Calculated properties

We ran r2SCAN meta-GGA on ordered Ba0.5Ca0.5NbB4 (Immm) and found that its conventional cell volume (24 atoms) is 270.7 Å³.